CoSe (P6₃/mmc, no. 194) was studied in PBEsol, where its electron-phonon resistivity at 300 K equals 30.9 uOhm cm. Within PBEsol, Fe6Ga2B (P-62m) is found to have an electron-phonon resistivity at 300 K of 21.0 uOhm cm. Within PBEsol, YCuAl (C2/m, no. 12) is found to have an electron-phonon resistivity at 300 K of 34.5 uOhm cm. Within r2SCAN, ZrAl₄C₄ (P-3m1, no. 164) is found to have an electron-phonon resistivity at 300 K of 96.0 uOhm cm. Within r2SCAN, Th3P4-type La₃Te₄ is found to have an electron-phonon resistivity at 300 K of 260.0 uOhm cm. Experiment gives it a resistivity of 250 μΩ cm (300 K). Within r2SCAN, YPt2B2C (I4/mmm) is found to have an electron-phonon resistivity at 300 K of 45.0 uOhm cm. Within PBEsol, ZrRhPt (P63/mmc) (on the lattice of TiRhPt) is found to have an electron-phonon resistivity at 300 K of 26.5 uOhm cm. Within r2SCAN, Y3In5 (Cmcm) is found to have an electron-phonon resistivity at 300 K of 44.0 uOhm cm. Within r2SCAN, TaO (Pm-3m) is found to have an electron-phonon resistivity at 300 K of 20.0 uOhm cm. Within PBEsol+SOC, Pt3In7 (Im-3m) is found to have an electron-phonon resistivity at 300 K of 16.0 uOhm cm. TiTaN (P4/nmm) was studied in r2SCAN, where its electron-phonon resistivity at 300 K equals 33.0 uOhm cm. ScMgAl (Imma) was studied in r2SCAN, where its electron-phonon resistivity at 300 K equals 21.7 uOhm cm. Within r2SCAN, Zr₄Sb₂AsP (P-3m1, no. 164) is found to have an electron-phonon resistivity at 300 K of 36.0 uOhm cm. SrIr₂In₂ (I4/mmm, no. 139) was studied in r2SCAN, where its electron-phonon resistivity at 300 K equals 17.0 uOhm cm. Within r2SCAN, Li₂Sm₂Ge₃ (Cmcm, no. 63) is found to have an electron-phonon resistivity at 300 K of 67.0 uOhm cm. YNi2GeP (I4mm) (on the lattice of YRu2GeP) was studied in r2SCAN, where its electron-phonon resistivity at 300 K equals 23.4 uOhm cm. PrSi (Pnma, no. 62) was studied in r2SCAN, where its electron-phonon resistivity at 300 K equals 48.0 uOhm cm. Experiment gives it a resistivity of 102 μΩ cm (293 K). cubic perovskite BaNbO3 (Pm-3m) was studied in r2SCAN, where its electron-phonon resistivity at 300 K equals 9.9 uOhm cm. Within r2SCAN, Co₂Al₂Ge (P-3m1, no. 164) is found to have an electron-phonon resistivity at 300 K of 11.0 uOhm cm. Within PBEsol, Li₅Ni₃N₃ (P-62m, no. 189) is found to have an electron-phonon resistivity at 300 K of 3.3 uOhm cm. MgAl₅ (P-6m2, no. 187) was studied in r2SCAN, where its electron-phonon resistivity at 300 K equals 4.5 uOhm cm. Within r2SCAN, Ru₄Al₃B₂ (P4/mmm, no. 123) is found to have an electron-phonon resistivity at 300 K of 17.0 uOhm cm. Within PBEsol, Heusler Co₂NbAl (Fm-3m, no. 225) is found to have an electron-phonon resistivity at 300 K of 32.0 uOhm cm. Ti3WC4 (R-3m) was studied in PBEsol, where its electron-phonon resistivity at 300 K equals 29.3 uOhm cm.